Computed values

PET-OMat-S (machine-learned potential) gives SrMg3Cd2 (No. 191) a conventional cell volume (Z = 1) of 160.1 Å³. SevenNet-0 (machine-learned potential) gives CaPd2Pt2Ag (Imm2) a cell volume V of 218.3 Å³ and a number of atoms in the cell of 12. r²SCAN+rVV10 gives MgSnSe (Cmcm) a cell volume (Z = 52) of 3652 Å³. r2SCAN meta-GGA gives NbRh3Ga2 (No. 123) a unit cell volume (Z = 1) of 85.26 Å³. DFT (PBEsol) gives MgPt2Cd (I4/mmm) a cell volume V of 128.4 Å³ and a number of formula units Z of 2. DFT (PBEsol) gives GaB2As3 (No. 36) a conventional cell volume of 389.2 Å³ and a number of atoms in the cell of 24. r2SCAN meta-GGA gives Sn5Si (No. 12) a conventional cell volume (24 atoms) of 775.7 Å³. r²SCAN+rVV10 gives KAcTe2 (No. 227) a unit cell volume of 2593 Å³ and a number of atoms in the cell of 64. GFN1-xTB (tight binding) predicts that RuCo3Si8 (No. 65) has a unit cell volume (Z = 2) of 345.0 Å³. Stillinger-Weber (force field) gives Zn5CdS4Te2 (No. 8) a cell volume V (Z = 2) of 563.4 Å³. r2SCAN meta-GGA predicts that Sr3Mg2RuO3 (No. 129) has a volume of the conventional unit cell (18 atoms) of 306.0 Å³ and a volume per atom of 17.00 Å³. r²SCAN+rVV10 gives As2TeSe2 (No. 14) a unit-cell volume (20 atoms) of 552.8 Å³.